monoclinic Mo3NbW4 (Cm) by DFT (r2SCAN) => average distance between Mo and its 8 nearest neighbours 2.749 Å, average distance between Nb and its 8 nearest neighbours 2.757 Å